DFT results

formula; symmetry; system; method; remark; result
rock salt LiH; -; point defect Zn_Li, at the chemical potential limit most favorable to the defect; r²SCAN with HSE06 band edges; further charges may be stable; "defect formation energy ΔHD,q (q = +1, EF = EV) -0.99 eV; defect formation energy ΔHD,q (q = -1, EF = EV) 6.87 eV"
CdO; Fm-3m; Ag on Cd's site, in the growth that favours it most; r²SCAN with HSE06 band edges; further charges may be stable; defect formation energy ΔHD,q (q = +1, EF = EV) 0.27 eV
ordered AlSb0.25As0.75; P-43m; point defect V_Al, at the chemical potential limit most favorable to the defect; r²SCAN+rVV10 with HSE06 band edges; further charges may be stable; defect formation energy ΔHD,q (q = -3, EF = EV) 6.37 eV
Sb2(SO4)3; P21/c; Co on Sb's site, site 4e at 0.35 0.06 0.78, in the growth that favours it most; r²SCAN with HSE06 band edges; further charges may be stable; "defect formation energy ΔHD,q (q = 0, EF = EV) 1.27 eV; defect formation energy ΔHD,q (q = -1, EF = EV) 2.67 eV; defect formation energy ΔHD,q (q = -2, EF = EV) 7.46 eV"
Ca5P8; C2/m; point defect S_P, 4i site, fractional coordinates 0.28, 0, 0.74, growth regime where this defect forms most readily; r²SCAN with HSE06 band edges; -; "defect formation energy ΔHD,q (q = +1, EF = EV) 0.12 eV; defect formation energy ΔHD,q (q = -1, EF = EV) 2.85 eV"
Sr2Ge2Se5; P21/c; Se vacancy, site 4e at 0.1 0.09 0.94, in the growth that favours it most; r²SCAN+rVV10 with HSE06 band edges; further charges may be stable; "defect formation energy ΔHD,q (q = +2, EF = EV) 0.02 eV; defect formation energy ΔHD,q (q = +1, EF = EV) 0.33 eV; defect formation energy ΔHD,q (q = 0, EF = EV) 0.83 eV; defect formation energy ΔHD,q (q = -1, EF = EV) 2.84 eV; defect formation energy ΔHD,q (q = -2, EF = EV) 4.48 eV"
Ca3In2As4; Pnnm; Li on Ca's site, site 2a at 0 0 0, in the growth that favours it most; r²SCAN+rVV10 with HSE06 band edges; -; "defect formation energy ΔHD,q (q = 0, EF = EV) 0.51 eV; defect formation energy ΔHD,q (q = -1, EF = EV) 0.52 eV"
zinc blende GaAs; F-43m; point defect Ni_Ga, at the chemical potential limit most favorable to the defect; r²SCAN with HSE06 band edges; -; "defect formation energy ΔHD,q (q = +1, EF = EV) 1.43 eV; defect formation energy ΔHD,q (q = 0, EF = EV) 1.40 eV; defect formation energy ΔHD,q (q = -1, EF = EV) 1.78 eV; defect formation energy ΔHD,q (q = -2, EF = EV) 3.00 eV; defect formation energy ΔHD,q (q = -3, EF = EV) 4.83 eV"